- Au₃AgLa₄Si₄ (space group Imm2, no. 44): r²SCAN (remark: doubtful: the cell and its end members may not have kept one structure) E_mix (ref. LaAuSi and LaAgSi, both P63/mmc) 2.820 meV per atom